First-principles data

PBE gives ZnSiN2 (zinc silicon nitride) [R3m] a heat of formation of -0.49 eV per atom.

r²SCAN gives Pb2GaNbO6 [Amm2] a heat of formation of -2.05 eV per atom.